MgCd2O3 (space group Cc) by r²SCAN → refractive index for light polarized at θ = 29° from z and φ = 0° from x 2.105, nb 2.111, refractive index for light polarized at θ = 61° from z and φ = 180° from x 2.120
chalcopyrite copper aluminum disulfide by r²SCAN → refractive index n⊥ for polarisation normal to c 2.457, refractive index nc (E ∥ c) 2.435 [measured: refractive index = 2.4 (chalcopyrite)]
wurtzite lithium chloride by r²SCAN → refractive index n⊥ for polarisation normal to c 1.544, refractive index nc (E ∥ c) 1.552 [measured: LiCl (Fm-3m): refractive index = 1.662 (at 589 nm, 298 K); LiCl (NaCl type, Fm-3m): refractive index = 1.662 (at 589 nm, 291 K)]
W3MoSe8 (space group P-6m2) by r2SCAN and r2SCAN+rVV10 → refractive index n⊥ for polarisation normal to c 3.848, refractive index nc (E ∥ c) 2.536
ZnCl2 (space group I-42d) by r²SCAN → refractive index n⊥ for polarisation normal to c 1.720, refractive index nc (E ∥ c) 1.753 [measured: refractive index = 1.687 (α, at 589 nm, in the basal plane), refractive index = 1.713 (α, at 589 nm, along c)]
Sr2SnSeS3 (space group Ama2) by r2SCAN and r2SCAN+rVV10 → na 2.209, nb 2.237, refractive index nc (E ∥ c) 2.260
In2AlAsSe3 (space group Cm) by r²SCAN → refractive index for light polarized at θ = 70° from z and φ = 0° from x 2.667, nb 2.700, refractive index for light polarized at θ = 20° from z and φ = 180° from x 2.744
K2SrCdSb2 (space group Pmc21) by r2SCAN and r2SCAN+rVV10 → na 3.066, nb 2.698, refractive index nc (E ∥ c) 3.029
Ag2CdSiTe2Se2 (space group C2) by r2SCAN and r2SCAN+rVV10 → refractive index for light polarized at θ = 53° from z and φ = 180° from x 2.813, nb 2.864, refractive index for light polarized at θ = 37° from z and φ = 0° from x 2.934
V2MoO8 (space group Cmm2) by r²SCAN → na 2.577, nb 2.649, refractive index nc (E ∥ c) 1.972
GePN3 (space group P21) by r²SCAN → refractive index for light polarized at θ = 88° from z and φ = 0° from x 2.027, nb 2.060, refractive index for light polarized at θ = 2° from z and φ = 180° from x 2.171